Calculated properties

- CdS (P63mc): Stillinger-Weber (force field) volume of the conventional unit cell 198.7 Å³, number of formula units Z 4, volume per atom 24.83 Å³
- monoclinic HfSSe (C2/m): PBE+D3(BJ) unit cell volume 277.5 Å³, number of formula units Z 4
- tetragonal SnHfSr2O6 (P4/m): DFT-PBE unit cell volume 139.6 Å³, number of formula units Z 1, volume per atom 13.96 Å³
- orthorhombic V2BaO6 (Pbam): AM05 unit cell volume 234.4 Å³, number of formula units Z 2, volume per atom 13.02 Å³
- corundum-type In2O3 (R-3c): PET-MAD-S 1.6+D3(BJ) (machine-learned potential) unit cell volume (hexagonal axes) 379.1 Å³, number of formula units Z 6
- R8 Si (R-3): DFT-PBEsol cell volume (hexagonal axes) 432.7 Å³, number of atoms in the cell 24, volume per atom 18.03 Å³
- triclinic CuCsS6 (P-1): DFT-r2SCAN cell volume (32 atoms) 841.9 Å³, volume per atom 26.31 Å³
- monoclinic TiZrC (C2/m): DFT-r2SCAN unit cell volume 182.9 Å³, number of formula units Z 4